crystal	symmetry	functional	cell volume V [Å³]	number of formula units Z
BiS3Sb	Cm	PBE+D3(BJ)	484.1	4